First-principles data

crystal & space group & system & method & atomic volume [Å³ per atom] \\
\hline
Ir-Cu compound IrCu$_{5}$ & R32, rhombohedral & - & r2SCAN+rVV10 & 11.9 \\
sodium chromium chloride Na$_{2}$Cr$_{3}$Cl$_{8}$ & C2/m, monoclinic & - & r2SCAN+U+rVV10 & 23.4 \\
TlMnTiS3 & Cmcm & - & DFT (r2SCAN) & 21.0 \\
Co-Hf-V compound Co$_{4}$HfV$_{3}$ & Im$\bar{3}$m, cubic & - & DFT (PBEsol) & 12.6 \\
Na$_{2}$SiSeO$_{6}$ & R3, rhombohedral & (11$\bar{2}$0) in-plane biaxial strain of +2.25% & DFT (r2SCAN) & 10.9 \\
SrPbZnO$_{2}$ICl & Cm, monoclinic & - & HISS+SOC & 23.5 \\
C$_{7}$H$_{9}$NO$_{2}$Se & P1, triclinic & - & PET-OMAD-S+D3(BJ) (machine-learned potential) & 9.5 \\
Pd-Pt compound Pd$_{3}$Pt$_{7}$ & C2/m, monoclinic & - & DFT (r2SCAN) & 15.2 \\
aluminum indium gallium selenide Al$_{4}$InGaSe$_{6}$ & Cm, monoclinic & - & rev-vdW-DF2 & 25.8 \\
Ba-Ca-Pt-Al compound Ba$_{2}$CaPt$_{7}$Al$_{2}$ & R$\bar{3}$m, rhombohedral & - & DFT (r2SCAN) & 19.7 \\
LiHgSI & Pmma, orthorhombic & - & r2SCAN+rVV10 & 28.2 \\
Ti$_{4}$SnSiC$_{2}$ & P$\bar{6}$m2, hexagonal & uniaxially strained by +0.5% along [11$\bar{2}$0] & MACE-MPA-0 (machine-learned potential) & 14.0 \\